{"compound": "Ti4CrN5", "space_group": "R-3m", "method": "WC", "remark": "another spin order may be lower", "total spin moment [μB per formula unit]": 2.08}
{"compound": "K2Pt2In", "space_group": "P4/mbm", "method": "r2SCAN", "magnetic moment [μB per formula unit]": 0.00}
{"compound": "CoHo4LiO8", "space_group": "C2/m, No. 12", "method": "r2SCAN+U", "remark": "4f moments left out", "net moment [μB/formula unit]": 0.00}
{"compound": "VFeO4", "space_group": "Cmmm, No. 65", "method": "PBE", "remark": "other calculations of this phase find no net moment", "total magnetic moment [μB/formula unit]": 1.50}
{"compound": "NiKCs2F6", "space_group": "I4/mmm, No. 139", "method": "r2SCAN+U", "net moment [μB per formula unit]": 1.0}
{"compound": "AlRu4Si3", "space_group": "P4/mmm, No. 123", "method": "r2SCAN", "magnetic moment [μB per formula unit]": 0.00}
{"compound": "NiIr2ZnGaGe2", "space_group": "P4/nmm", "method": "r2SCAN", "magnetic moment [μB per formula unit]": 0.00}
{"compound": "Y4O5", "space_group": "P2, No. 3", "method": "r2SCAN+rVV10", "remark": "the magnetic order is undecided", "net magnetic moment per formula unit [μB]": 0.25}